First-principles data

[r²SCAN] herderite (CaBePO4F): compression modulus = 96 GPa
[r²SCAN] Fe2SrO4 in Cmc2_1, No. 36: compression modulus = 77 GPa
[r²SCAN] LiCa2Si3 in Pnnm: compression modulus = 52 GPa
[PET-MAD-S 1.6 (machine-learned potential)] Ru2MoSi in P4/mmm, No. 123: compression modulus = 244 GPa
[r²SCAN] Pt2Co in Pnma, No. 62: compression modulus = 242 GPa
[GGA-PBEsol] V5CdC2 in Immm: compression modulus = 214 GPa
[r²SCAN] boron trioxide (B2O3) in Cc, No. 9: compression modulus = 196 GPa; vs expt.: B2O3 (amorphous): bulk modulus = 12.1 GPa (293 K)
[r²SCAN] TaFe4Pt in F-43m: compression modulus = 215 GPa
[r²SCAN] AlZr3 in Pm-3m, No. 221: compression modulus = 102 GPa
[MACE-MPA-0 (machine-learned potential)] Mg6S5Se in C2/m, No. 12: compression modulus = 73 GPa
[r²SCAN] Sc4GaC2Bi in P-6m2: compression modulus = 96 GPa
[PET-OMAD-S (machine-learned potential)] Pb4CGe3 in Amm2, No. 38: compression modulus = 24 GPa
[MACE-MPA-0 (machine-learned potential)] ordered SnSi1.5Ge0.5C2 in I-4m2, No. 119: compression modulus = 132 GPa
[r²SCAN] PtMg2Sc in Cmcm, No. 63: compression modulus = 80 GPa
[r²SCAN+U] V3MgSr4O13 in P-1, No. 2: compression modulus = 55 GPa
[r²SCAN] GaTi3C2 MAX phase: compression modulus = 173 GPa
[MACE-MPA-0 (machine-learned potential)] In2SnGeTe4 in P2/m: compression modulus = 40 GPa
[r²SCAN] GaMg3Ba2Ge4 in P-4m2, No. 115: compression modulus = 49 GPa
[r²SCAN] Al7Cu5Y in Imm2, No. 44: compression modulus = 120 GPa
[r²SCAN] MnMg4B10 in P6/mmm, No. 191: compression modulus = 160 GPa
[r²SCAN+rVV10] C4H5ON2I in P-1: compression modulus = 12 GPa
[r²SCAN+U] Ba2MnO3 in C2/c: compression modulus = 75 GPa
[r²SCAN+rVV10] Y2SiTe in R-3m, No. 166: compression modulus = 66 GPa
[r²SCAN+rVV10] TiIrSe4 in C2/m: compression modulus = 41 GPa